Q: What does PET-OMat-S (machine-learned potential) give for SrCo₂O₃ (space group #65) ([001]–[010] shear strain: +2.25%)?
A: The ΔE vs. the undeformed cell is 0.978 meV per atom and the stress in shear is 0.783 GPa.

Task: estimate the rVV10 result for COS (space group #160) ((10-10) biaxial strain, ε = +1%).
Answer: ΔE vs. the undeformed cell 0.283 meV per atom and ⟨σ∥⟩ (tension positive) 0.218 GPa

Task: estimate the PET-OMAD-S (machine-learned potential) result for TiNbMoAl₂ (space group #2) (uniaxially strained by +2% along [001], zero transverse strain).
Answer: ΔE vs. the undeformed cell 4.234 meV per atom and σ (uniaxial, tension positive) 4.208 GPa

Task: estimate the PET-OMat-S (machine-learned potential) result for Cs₂U₂O₇ (space group #12) ((001) biaxial strain, ε = +1.5%).
Answer: ΔE vs. the undeformed cell 4.870 meV per atom and ⟨σ∥⟩ (tension positive) 2.453 GPa

Task: estimate the PET-OMAD-S (machine-learned potential) result for CaMg₂Bi₂ (space group #164) (under biaxial strain of +1.5% in the (0001) plane, other dimensions fixed).
Answer: ΔE vs. the undeformed cell 3.695 meV per atom and ⟨σ∥⟩ (tension positive) 1.317 GPa

Q: What does r²SCAN give for SrCaCdAsSb (space group #36) (uniaxial strain ε = -2% along [100])?
A: The ΔE vs. the undeformed cell is 2.976 meV per atom and the σ (uniaxial, tension positive) is -1.615 GPa.

Q: What does r²SCAN give for AgZnNbO4 (space group I-4) (+1.5% biaxial strain in the (001) plane)?
A: The ΔE vs. the undeformed cell is 0.533 meV per atom and the ⟨σ∥⟩ (tension positive) is 0.439 GPa.

Q: What does MACE-MPA-0 (machine-learned potential) give for BaPdF₅ (space group #71) ((001) biaxial strain, ε = +1%)?
A: The ΔE vs. the undeformed cell is 1.583 meV per atom and the ⟨σ∥⟩ (tension positive) is 1.245 GPa.